Simulation summary

Task: estimate the GGA-PBEsol result for MgHgZn3S5 in R3m.
Answer: cell volume V (hexagonal axes) 630.4 Å³ and number of atoms in the cell 30

Q: What does GGA-PBE give for Al2 Lu1 O6 Y1 in P-3m1?
A: The cell volume V (10 atoms) is 116.3 Å³.

Task: estimate the MACE-MPA-0 (machine-learned potential) result for N5 Sc3 Y2 in I4/mmm.
Answer: cell volume V (Z = 2) 259.1 Å³

Task: estimate the r²SCAN result for V2Ni9As in P4/mmm.
Answer: cell volume V (Z = 1) 132.4 Å³

Q: What does HSE give for Bi2 O5 Tc1 in C2/m?
A: The cell volume V (Z = 4) is 476.2 Å³ and the volume per atom is 14.88 Å³.

Task: estimate the r²SCAN+rVV10 result for As1 P1 in C2/m.
Answer: cell volume V (Z = 4) 153.6 Å³

Task: estimate the r²SCAN result for Al1 Mn8 Ti7 in Pm-3m.
Answer: cell volume V 221.1 Å³ and number of formula units Z 1

Q: What does r²SCAN+rVV10 give for C12H15N5O3 in P-1?
A: The cell volume V (70 atoms) is 618.1 Å³ and the volume per atom is 8.830 Å³.